According to PET-OMat-S (machine-learned potential), Pd3Au3Ag3In5Sn (R3, rhombohedral) (remark: doubtful: the cell and its end members may not have kept one structure) has a ΔE_mix vs. P3m1 PdAuAgSn2 and P3m1 PdAuAgIn2 of -5.619 meV atom⁻¹.